Calculated properties

Crystal, Symmetry, System, Theory, Result
P-1 HfZrO4(101) [baddeleyite (-101)] on Pmc21 AlInN2(110) [wurtzite (10-10)], -, -, r2SCAN+rVV10, interface separation energy 2.18 J m⁻²; shortest interatomic distance across the interface 1.84 angstrom; interfacial dipole energy -0.08 eV
2H-WS2, P6_3/mmc, N_{S}–Nb_{W} complex, HSE, "pair binding energy ((N_{S}–Nb_{W})⁰ from N_{S}⁰ + Nb_{W}⁻ + h⁺, isolated defects minus complex) 0.20 eV; pair binding energy ((N_{S}–Nb_{W})⁻ from N_{S}⁰ + Nb_{W}⁻, isolated defects minus complex) -0.05 eV; pair binding energy ((N_{S}–Nb_{W})²⁻ from N_{S}⁻ + Nb_{W}⁻, isolated defects minus complex) -0.62 eV"
Co3PtSi4, R3, on the lattice of Co3NiSi4, GGA-PBEsol, calculated VBM–CBM gap 0.00 eV
Ba3Ag2In, Cmmm, -, r²SCAN, ε1 at 633 nm -1.1; imaginary part of the relative permittivity at 633 nm 7.8
LaCoGeSi, P21/m, -, r²SCAN, electron occupation of the 5d subshell per lanthanum atom 2.3; centre of gravity of the occupied La 5d states with respect to the Fermi energy -2.74 eV; electron occupation of the 4f subshell per lanthanum atom 0.2; centre of gravity of the occupied La 4f states with respect to the Fermi energy -1.83 eV; electron occupation of the 3d subshell per cobalt atom 8.0; centre of gravity of the occupied Co 3d states with respect to the Fermi energy -1.95 eV
orthorhombic Y3Ni2Si3, Cmcm, -, r²SCAN, mean imaginary part of the interband dielectric function from 800 to 2500 nm 28
orthorhombic SrNiCo2O6, Cmcm, -, r2SCAN+U, shear modulus of elasticity 65 GPa; modulus of elasticity in tension 166 GPa
rhombohedral Ni5Cu3, R-3m, -, r²SCAN, elastic tensor component C11 347 GPa; elastic tensor component C12 141 GPa; elastic tensor component C13 114 GPa; elastic tensor component C33 366 GPa; elastic tensor component C44 68.6 GPa; elastic tensor component C14 36.7 GPa